Calculated properties

W2MoAl (Ama2, #40); r²SCAN; formation enthalpy: -0.14 eV atom⁻¹
LaP (100) on top of Lu2Ti2O7 (100); r²SCAN+rVV10 with HSE06 band edges; VBM of LaP relative to Lu2Ti2O7: 2.69 eV; CBM of LaP relative to Lu2Ti2O7: -1.51 eV
UO2Br2·3H2O (P2_1/c, #14); r²SCAN+rVV10; convex hull distance ΔE_hull: 0.0 meV per atom; energy of cohesion: 4.21 eV atom⁻¹; ρ: 4.13 g/cm³; formation energy with SOC: -1.558 eV atom⁻¹ [observed: UO2Br2(H2O)3 (phase not stated): formation enthalpy -2058 kJ/mol (298.15 K, solution calorimetry)]
BeSnAsP (I2_12_12_1, #24), mobile electrons; r²SCAN with spin–orbit coupling (remark: The undoped crystal's own electrons and holes change the coefficient by 10 μV/K or more up to 10¹⁸ per cm³ at 900 K, and the second set's often at heavier doping and lower temperature too. Those values hang on the gap, and on giving electrons and holes the same relaxation time. r2SCAN usually makes a gap too narrow. HSE06 gives these bands a gap of 1.33 eV); peak thermoelectric power factor per relaxation time at 300 K for a thermopower magnitude of 100 μV/K or more: 7.0 ×10¹⁰ W/(m K² s); peak thermoelectric power factor per relaxation time at 600 K for a thermopower magnitude of 100 μV/K or more: 29 ×10¹⁰ W/(m K² s)
ordered Cd0.6Zn0.4Te (R3m, #160); HSE06; average volume per atom: 32.8 Å^3/atom
Mg2Cu2Al3 (C2/m, #12); r²SCAN; intraband plasma frequency: 6.54 eV; √⟨v_F²⟩: 10.2 ×10⁵ m/s; figure of merit ρ0λ: 12.4 ×10⁻¹⁶ Ω m²; lowest plasma frequency ωp: 5.84 eV; largest principal plasma frequency: 6.89 eV; resistivity scaling figure of merit ρλ for the best axis: 11.3 ×10⁻¹⁶ Ω m²
NaLi2N (I-4m2, #119); WC; Hill shear modulus: 19.70 GPa; Hill Young's modulus EH: 49.77 GPa; Poisson's ratio (Voigt–Reuss–Hill average): 0.263
CsTlO2 (R-3m, #166); r²SCAN; convex hull distance ΔE_hull: 26 meV per atom; energy of cohesion: 3.16 eV atom⁻¹; ρ: 8.37 g/cm³; formation energy with SOC: -1.025 eV atom⁻¹
Ba2TiGe2O8 (Cmm2, #35); r²SCANh (remark: of the electrons alone, at long wavelengths); refractive index n: 1.77; birefringence magnitude: 0.0233
LiNbPtZn (F-43m, #216); SCAN; average volume per atom: 14.2 Å^3/atom
LiBiF6 (R-3), at 300 K; r²SCAN; median MFP of heat-carrying phonons: 13 nm; median phonon group velocity (heat-carrying modes): 1.8 km/s; median relaxation time τ of the heat carriers: 6.1 ps
SiAsSe (Pnna, #52); HSE06+D3; calculated Eg^dir: 2.89 eV; calculated energy gap including spin-orbit interaction: 2.72 eV; ρ: 4.23 g/cm³; energy above the convex hull of competing phases: 17 meV per atom
Ca2Cu2O5 (Pna21); r²SCAN+U+rVV10; calculated bandgap energy: 1.47 eV
La3MgP2N6 (P-3m1); r²SCAN; real part of the dielectric constant at a wavelength of 633 nm: 6.6; imaginary part of the dielectric function at 633 nm: 0.99
Zr2Rh4Pd2B (I4/mmm); r²SCAN; single-crystal elastic constant C11: 360 GPa; single-crystal elastic constant C12: 127 GPa; single-crystal elastic constant C13: 170 GPa; single-crystal elastic constant C33: 320 GPa; single-crystal elastic constant C44: 87.8 GPa; single-crystal elastic constant C66: 73.2 GPa
CaNi3(CO3)4 (R32, #155); r²SCAN+U and HSE06; strongest IR peak position: 1411 cm⁻¹; highest infrared intensity among the vibrational modes: 8091 km/mol; total infrared absorption intensity: 15921 km/mol; highest polar LO phonon frequency: 1614 cm⁻¹
PuTe2 (P4/nmm, #129); HSE06; electronic density of states near the Fermi level (within about 0.4 eV): 0.246 states/eV per atom; spin polarisation near the Fermi level: 62.27 %; maximum spin magnetic moment on a single atom: 4.912 μB
SiB2O5 (R32, #155); r²SCAN+rVV10; magnetic moment: 0.00 Bohr magnetons per atom
Hg2GeO4 (Fddd, #70); r²SCAN shifted to the HSE06 gap; n∞: 2.07; optical dielectric constant: 4.29; index of refraction at 589 nm: 2.16; long-wavelength Δn: 0.183; 589 nm birefringence: 0.178; direct absorption edge (α = 1 μm⁻¹): 2.85 eV
B4PAs2Sb (Pmm2, #25), substitutional S impurity at the P site (S_{P}), 1/8 substitution; r²SCAN+D3(BJ); calculated largest eigenvalue gap in the neighborhood of the Fermi level: 0.499 eV; calculated energy gap between occupied and unoccupied states: 0.000 eV
C15H15N3O5Zn (P-1, #2); r²SCAN+rVV10; distance between the nearest nitrogen and hydrogen atoms: 1.02 Å; distance between the nearest hydrogen and carbon atoms: 1.08 Å; distance between the nearest carbon and oxygen atoms: 1.23 Å; distance between the nearest nitrogen and carbon atoms: 1.33 Å; nearest-neighbour spacing d(C–C): 1.38 Å; distance between the nearest zinc and oxygen atoms: 1.98 Å
Hf4Ti3CN6 (R3m, #160), substitutional Sn impurity at the Ti site (Sn_{Ti}) (site 1 of 3), Sn doping level: 8.33%; GGA-PBEsol; electronic density of states near the Fermi level (within about 0.4 eV): 0.343 states/eV per atom
Heusler Fe2TiSn (Fm-3m, #225); r²SCAN; reflectance at 450 nm: 50 %; reflectance at 550 nm: 44 %; reflectance at 633 nm: 47 %; reflectance at 650 nm: 48 %
Ba6Ga2O (P21/c); r²SCAN; per-atom electron population of the occupied Ba(5p) states: 5.9; barycentre of the filled part of the Ba 5p band referenced to the Fermi energy: -14.18 eV; per-atom electron population of the occupied Ga(4s) states: 1.7; barycentre of the filled part of the Ga 4s band referenced to the Fermi energy: -5.25 eV; per-atom electron population of the occupied Ga(4p) states: 3.3; barycentre of the filled part of the Ga 4p band referenced to the Fermi energy: -0.58 eV